crystal & symmetry & theory & remark & result \\
\hline
Co$_3$MoPt$_3$Ti & No. 115 & r²SCAN & doubtful & unit cell volume 109.8 Å³; number of formula units Z 1 \\
delafossite CuLaO$_2$ & - & PBEsol & - & unit cell volume (hexagonal axes) 212.2 Å³; number of formula units Z 3 \\
O3-NaCoO2 & R-3m & PBE+U & - & unit-cell volume (hexagonal axes, 12 atoms) 116.9 Å³ \\
BC$_6$NSi$_8$ & No. 31 & r²SCAN & - & unit-cell volume (32 atoms) 335.4 Å³; volume per atom 10.48 Å³ \\
orthorhombic BaBr$_2$ & No. 62 & PET-MAD (a learned potential that was trained on r2SCAN), at its own relaxed structure and not DFT's & - & unit-cell volume 413.9 Å³; number of atoms in the cell 12 \\
PbZrTe & P4/nmm & r²SCAN & - & unit-cell volume (Z = 2) 155.4 Å³; volume per atom 25.90 Å³ \\
AgCuFr$_2$S$_4$Ti & No. 21 & PBEsol & - & volume of the conventional unit cell (18 atoms) 467.9 Å³; volume per atom 26.00 Å³ \\
NpSe$_4$Tl$_3$ & No. 15 & r2SCAN+rVV10 & - & unit cell volume 1900 Å³; number of atoms in the cell 64 \\